Calculated properties

[Meep, on r²SCAN+U with the gap of HSE06] Mg₃NiO₄ in Pm3̄m: WGP extinction ratio at λ = 193 nm = 8.8 dB, TM transmittance of the wire grid at 193 nm = 49 %